Simulation summary

r2SCAN gives cubic K2Sn2O3 (remark: signs depend on the cell's orientation) a piezoelectric strain coefficient (d14) of -2.0 pC/N. r2SCAN predicts that La4Cu4O4SeS3 [No. 99] (remark: signs depend on the cell's orientation) has a piezoelectric strain coefficient (d15) of 4.1 pC/N, a piezoelectric strain coefficient (d31) of 0.3 pC/N and a piezoelectric strain coefficient (d33) of 0.3 pC/N.